First-principles data

Li₅AlO₄ in P2/m, #10 by PBEsol -> volume of the unit cell 78.30 Å³, number of formula units Z 1
ordered Cd₀.₆Zn₀.₄S in Cm, #8 by PBE -> volume of the conventional unit cell (20 atoms) 470.0 Å³, volume per atom 23.50 Å³
PbTiO₂ in C2/m, #12 by r²SCAN+U+rVV10 -> unit cell volume 2640 Å³, number of atoms in the cell 160
(H₃O)PbFe₅(HSO₄)₆(SO₄)₆ in P1, #1 by r²SCAN+U+rVV10 -> unit cell volume 904.4 Å³, number of formula units Z 1
Ag₇Au in C2/m, #12 by EAM (force field) -> cell volume V 271.8 Å³, number of atoms in the cell 16
SrAuSb in F-43m by r²SCAN -> unit cell volume 345.1 Å³, number of formula units Z 4
GeSb₂Te₄ in I4̄m2, #119 by PET-MAD-S 1.6 (machine-learned potential) -> unit cell volume 445.2 Å³, number of formula units Z 2, volume per atom 31.80 Å³
CoAlF₆ in P1̄, #2 by r²SCAN+U -> unit-cell volume 89.60 Å³, number of atoms in the cell 8
SiBN₂ in P2₁/c, #14 by r²SCAN -> unit cell volume (16 atoms) 175.5 Å³
Heusler Co2MnGa in Fm-3m by r²SCAN -> unit cell volume (Z = 4) 182.8 Å³
Ag2NiFeF7 in Imma by r²SCAN+U -> cell volume V 581.7 Å³, number of formula units Z 4, volume per atom 13.22 Å³
RuW₃Ni₂Co₂Al₈ in Fmmm, #69 by MACE-MPA-0 (machine-learned potential) (remark: doubtful: it relaxed to a cell whose proportions differ from the given one's by over 8%) -> volume of the unit cell (64 atoms) 849.8 Å³, volume per atom 13.28 Å³
Ru₂RhAl₃ in Cmmm, #65 by HSE06 -> unit cell volume 157.2 Å³, number of formula units Z 2
NbCr2RuCN in Pm by SevenNet-0 (machine-learned potential) (remark: doubtful: it relaxed to a cell whose proportions differ from the given one's by over 8%) -> unit cell volume 136.8 Å³, number of atoms in the cell 12
SnSi₃Ge₄ in I4̄2m, #121 by MACE-MPA-0 (machine-learned potential) -> unit cell volume 743.4 Å³, number of formula units Z 4
BaSrZrTiO₆ in Pmmm, #47 by r²SCAN -> unit cell volume 134.7 Å³, number of formula units Z 1